AlN₂₇Sc₁₈Y₈ in P3m1 was studied in r²SCANh, where its volume of the unit cell (Z = 1) equals 661.0 Å³.
Within HSE, Ca₇NaO₁₆V₈ in C2/m is found to have a volume of the unit cell of 728.3 Å³ and a number of atoms in the cell of 64.
Within GGA-PBEsol, HfN₂Ti₂Zr in Cmmm is found to have a volume of the unit cell of 328.8 Å³ and a number of formula units Z of 4.
AuOSeY in Cmme was studied in GGA-PBEsol, where its volume of the unit cell equals 291.6 Å³ and its number of formula units Z equals 4.
hexagonal BiPO4 in P3121 was studied in r²SCAN, where its volume of the unit cell (18 atoms) equals 275.0 Å³.
Pt₂S₃Se₃V in P3m1 was studied in rev-vdW-DF2, where its volume of the unit cell equals 175.8 Å³ and its number of atoms in the cell equals 9.
MgO₈Zn₇ in R3m was studied in GGA-PBE, where its volume of the unit cell (hexagonal axes) equals 592.5 Å³ and its number of formula units Z equals 3.
Within GGA-PBE, WReO6 in P4/mmm is found to have a volume of the unit cell of 110.3 Å³, a number of formula units Z of 1 and a volume per atom of 13.79 Å³.
half-Heusler MgPtSb in F-43m was studied in GGA-PBE, where its volume of the unit cell (Z = 4) equals 256.1 Å³.
Within r²SCAN+U, MgFe4TiO8 in C2/m is found to have a volume of the unit cell (28 atoms) of 301.3 Å³ and a volume per atom of 10.76 Å³.
Ba2YGaTe5 in Cmc21 was studied in BEEF-vdW, where its volume of the unit cell (Z = 4) equals 1344 Å³ and its volume per atom equals 37.32 Å³.
Within GGA-PBE, K2NaTlAs2 in Ibam is found to have a volume of the unit cell of 748.3 Å³, a number of atoms in the cell of 24 and a volume per atom of 31.18 Å³.
GeO₈Ti₃ in P3 was studied in MACE-MPA-0 (machine-learned potential), where its volume of the unit cell equals 262.9 Å³ and its number of formula units Z equals 1.
Within r²SCAN+D3(BJ), Sc4S2TeSeCl4 in Cm is found to have a volume of the unit cell (Z = 2) of 596.6 Å³.
ClNa was studied in GGA-PBEsol, where its volume of the unit cell equals 174.6 Å³ and its number of formula units Z equals 4.
Ge₂TiV in Immm was studied in GGA-PBE, where its volume of the unit cell (8 atoms) equals 123.0 Å³.
Within r²SCAN, HgMnSSe in Cm (remark: not the ground state) is found to have a volume of the unit cell of 409.8 Å³ and a number of atoms in the cell of 16.
Within GGA-PBE, ScAlAs2 in P4/mmm is found to have a volume of the unit cell (4 atoms) of 80.06 Å³.
KSbSe₂ in P1̄ was studied in HSE, where its volume of the unit cell equals 540.6 Å³ and its number of formula units Z equals 4.
Within GGA-PBEsol, rutile-type O₂Te is found to have a volume of the unit cell of 86.32 Å³ and a number of atoms in the cell of 6.
Within MACE-MPA-0 (machine-learned potential), PPdSc in Pnma is found to have a volume of the unit cell (12 atoms) of 192.6 Å³ and a volume per atom of 16.05 Å³.
CdGeHgTe₄ in I4̄ was studied in r²SCAN+rVV10, where its volume of the unit cell (Z = 2) equals 458.1 Å³ and its volume per atom equals 32.72 Å³.
Within r²SCAN, LaOF in F-43m is found to have a volume of the unit cell (Z = 4) of 189.5 Å³.
HK₃ in Cmcm was studied in r²SCAN+rVV10, where its volume of the unit cell (32 atoms) equals 1608 Å³.
ordered Mg₀.₂₅Zn₀.₇₅O in Pmc2₁ was studied in HSE, where its volume of the unit cell (16 atoms) equals 190.6 Å³.
GeIr₂SiTi₂ in P6̄m2 was studied in r²SCAN, where its volume of the unit cell equals 87.90 Å³ and its number of formula units Z equals 1.
Cu₂O₃Si in Cmc2₁ was studied in r²SCAN, where its volume of the unit cell (Z = 4) equals 286.3 Å³.
Within r²SCAN+rVV10, OsTaTe₄ in Pmn2₁ is found to have a volume of the unit cell (24 atoms) of 626.9 Å³.
Within GGA-PBE, P₂Ta₃Ti₃ in Fmm2 is found to have a volume of the unit cell (Z = 8) of 1021 Å³.
L10 GaTi in P4/mmm was studied in GGA-PBEsol, where its volume of the unit cell equals 30.16 Å³ and its number of atoms in the cell equals 2.
Within r²SCAN, Ag3Zn2F7 in I4/mmm is found to have a volume of the unit cell of 318.3 Å³, a number of formula units Z of 2 and a volume per atom of 13.26 Å³.
Ge₅Si₄Zr in Imm2 was studied in GGA-PBE, where its volume of the unit cell equals 479.9 Å³ and its number of atoms in the cell equals 20.